{"compound": "vanadium hafnium tantalum carbide VHfTaC₃", "space_group": "Imm2, no. 44", "method": "r²SCAN+SOC", "volume of the conventional unit cell (Z = 2) [Å³]": 130.4}
{"compound": "intermetallic ScCoCuSn", "space_group": "F4̄3m, no. 216", "method": "PET-OMat-S (machine-learned potential)", "volume of the conventional unit cell (Z = 4) [Å³]": 251.5}
{"compound": "yttrium antimonide Y₅Sb₃", "space_group": "P6₃/mcm, no. 193", "method": "r²SCAN+rVV10", "volume of the conventional unit cell (Z = 2) [Å³]": 437.3}
{"compound": "vanadium chromium hydride VCrH₂", "space_group": "P2/m, no. 10", "method": "r²SCAN", "volume of the conventional unit cell (4 atoms) [Å³]": 34.00}
{"compound": "InGaPAs", "space_group": "P3m1", "method": "r²SCAN", "volume of the conventional unit cell [Å³]": 97.01, "number of atoms in the cell": 4}
{"compound": "ruthenium nickel silicide RuNi₃Si₈", "space_group": "Cmmm, no. 65", "method": "PBEsol", "volume of the conventional unit cell (Z = 2) [Å³]": 323.0}
{"compound": "MoScIBr₅", "space_group": "Pmma, no. 51", "method": "r²SCAN+U+rVV10", "volume of the conventional unit cell [Å³]": 514.2, "number of formula units Z": 2}
{"compound": "Ti (titanium)", "space_group": "Fm3̄m, no. 225", "method": "revPBE", "volume of the conventional unit cell [Å³]": 71.11, "number of atoms in the cell": 4}
{"compound": "calcium magnesium zinc nitride CaMgZnN₂", "space_group": "P3m1, no. 156", "method": "r²SCAN", "volume of the conventional unit cell (Z = 1) [Å³]": 63.00, "volume per atom [Å³]": 12.60}
{"compound": "Co8(PO4)4BrF3", "space_group": "P1", "method": "r²SCAN+U", "volume of the conventional unit cell [Å³]": 369.3, "number of formula units Z": 1}
{"compound": "CdHgSe2", "space_group": "P-4m2", "method": "LDA", "volume of the conventional unit cell [Å³]": 111.1, "number of formula units Z": 1}
{"compound": "SnB₂TiS₆", "space_group": "R3̄, no. 148", "method": "r²SCAN", "volume of the conventional unit cell (hexagonal axes, Z = 3) [Å³]": 604.5}
{"compound": "LaP₅O₁₄ (lanthanum pentaphosphate)", "space_group": "P1, no. 1", "method": "r²SCAN", "volume of the conventional unit cell [Å³]": 556.4, "number of formula units Z": 2}
{"compound": "ordered In₀.₂₅Al₀.₇₅P", "space_group": "I4̄2m, no. 121", "method": "PET-OMAD-S (machine-learned potential)", "volume of the conventional unit cell [Å³]": 344.8, "number of atoms in the cell": 16}
{"compound": "calcium platinum chloride CaPtCl₆", "space_group": "C2/c, no. 15", "method": "r²SCAN+rVV10", "volume of the conventional unit cell (32 atoms) [Å³]": 766.1, "volume per atom [Å³]": 23.94}
{"compound": "ruthenium cobalt gallium germanide RuCoGaGe", "space_group": "F4̄3m, no. 216", "method": "r²SCAN+rVV10", "volume of the conventional unit cell [Å³]": 201.2, "number of formula units Z": 4, "volume per atom [Å³]": 12.57}